r2SCAN+rVV10 predicts that Sr2BeSb2 [P42/mcm] has a cell volume (Z = 2) of 297.0 Å³.
r2SCAN meta-GGA gives CuIn2PSe2 [I-4m2] a cell volume V (12 atoms) of 299.6 Å³.
MACE-MPA-0 (machine-learned potential) gives GePdSi [P4/nmm] a conventional cell volume (Z = 2) of 100.4 Å³.
r2SCAN+rVV10 predicts that C6H4B2O4 [Pbca] has a conventional cell volume (Z = 4) of 631.0 Å³ and a volume per atom of 9.860 Å³.
MACE-MPA-0 (machine-learned potential) gives ScNiC2 [Amm2] a volume of the conventional unit cell (8 atoms) of 85.73 Å³.
GGA-PBEsol predicts that TaNb5 [P-3m1] has a volume of the unit cell (Z = 1) of 105.1 Å³.
r2SCAN meta-GGA predicts that CuFeF4 [I4/mcm] has a conventional cell volume (24 atoms) of 257.0 Å³.
GGA-PBEsol predicts that Mg3ZnGa3 [C2/m] has a volume of the conventional unit cell of 526.4 Å³ and a number of formula units Z of 4.